LiZn (space group Pm-3m) | revPBE | cell volume V (2 atoms) 29.22 Å³